compound & space group & functional & remark & total magnetic moment per formula unit [μB] \\
\hline
NdMgSb2 & Pbcm, #57 & optB86b-vdW & 4f moments left out & 0.00 \\
Ti2FeGa3 & P6_3/mmc, #194 & r²SCAN & - & 0.00 \\
CuNi3O4 & C2/m & r2SCAN+U & - & 0.00 \\
Hf4TiV & Amm2, #38 & r²SCAN & another spin order may be lower & 2.99 \\
Th2I5BrCl2 & P1, #1 & r2SCAN+rVV10 & - & 0.00 \\
Ag3RhBr6 & P2_1/c, #14 & r²SCAN & - & 0.00 \\
Co2Cu3Al2 & R3m, #160 & PBE & another spin order may be lower & 2.71 \\
copper metavanadate (CuV2O6) & P2_1/c, #14 & r2SCANh & - & 0.00 \\
KSrSb & P6_3/mmc, #194 & optB86b-vdW & - & 0.00 \\
Fe4PdAl5 & P4/mmm & r²SCAN & - & 0.00 \\
Ti2AlB2 & P-6m2, #187 & r²SCAN & - & 0.00 \\
Sc4TiSe3 & Cmmm, #65 & optB88-vdW & not the ground state & 3.05 \\
CoCuPt8 & Cmmm, #65 & r2SCAN+rVV10 & another spin order may be lower & 4.03 \\
Fe2NiSn & Ama2, #40 & PBEsol & another spin order may be lower & 4.91 \\
magnesium orthotitanate (Mg2TiO4) & Cm, #8 & r²SCAN & - & 0.00 \\
MgThN2 & P3m1, #156 & HSE06+D3 & - & 0.00 \\